First-principles data

| formula | symmetry | case | functional | remark | result |
|---|---|---|---|---|---|
| rhombohedral Al4C3 | - | carbon vacancy (VC), site 6c at 0 0 0.22 | HSE | further charges may be stable | ε(+2/+1) − E_v 1.55 eV; E_c − ε(+2/+1) 0.61 eV; ε(+1/0) − E_v 1.82 eV; E_c − ε(+1/0) 0.34 eV |
| Bi1 Ga2 S4 | P4/nnc, #126 | substitutional oxygen impurity at the sulfur site (OS) | HSE | - | ε(+2/0) − E_v 0.36 eV; E_c − ε(+2/0) 2.94 eV |
| α-Zn2V2O7 | C2/c | Li on Zn's site | DD-RSH-CAM | - | ε(+1/0) − E_v 1.71 eV; E_c − ε(+1/0) 4.10 eV; ε(0/-1) − E_v 1.85 eV; E_c − ε(0/-1) 3.96 eV |
| Ca3Cu2Zn2As4 | P-3m1 | Dy on Ca's site, site 1a at 0 0 0 | r2SCAN with HSE06 band edges | 4f levels left out | ε(+1/0) − E_v 0.61 eV; E_c − ε(+1/0) 0.06 eV |